First-principles data

[LDA] Cd1 Ge1 Na2 S4 in I4̄2m, tetragonal: effective mass of electrons = 0.48 m0
[r²SCAN+rVV10] Rb3 Se3 Te1 V1 in R3m, rhombohedral: electric field gradient Vzz at Rb = -4.44 ×10²¹ V/m², (Vxx − Vyy)/Vzz at the Rb site = 0.20, abs(CQ) for Rb = 14.3 MHz, highest ν_NQR(Rb) = 7.21 MHz, electric field gradient Vzz at V = 1.40 ×10²¹ V/m², (Vxx − Vyy)/Vzz at the V site = 0.00